Calculated properties

GaN3Sc2 [C2/m] | PET-OMat-S (machine-learned potential) | unit-cell volume 264.3 Å³ | number of atoms in the cell 24 | volume per atom 11.01 Å³
C2CaCdO6 [R-3] | MACE-MPA-0 (machine-learned potential) | unit-cell volume (hexagonal axes, Z = 3) 370.8 Å³ | volume per atom 12.36 Å³
As3Ga2In2N [Pm] | DFT-PBEsol | unit cell volume 174.1 Å³ | number of formula units Z 1
Pb5S2Se3 [I4/mmm] | DFT-r2SCAN | unit cell volume 567.3 Å³ | number of atoms in the cell 20
Al3GaNb4Zr4 [Amm2] | DFT-r2SCAN | unit cell volume 463.4 Å³ | number of atoms in the cell 24 | volume per atom 19.31 Å³
CuHf3Ir2 [P4/mmm] | DFT-r2SCAN | conventional cell volume 103.0 Å³ | number of atoms in the cell 6
monoclinic 6H-perovskite Ba3CaIr2O9 | DFT-r2SCAN | conventional cell volume (60 atoms) 877.8 Å³ | volume per atom 14.63 Å³
Co4PdSc5 [P4/mmm] | r²SCAN+rVV10 (remark: doubtful: the cells may be in different spin or electronic states, so their differences needn't come from the stated change) | cell volume V 153.0 Å³ | number of atoms in the cell 10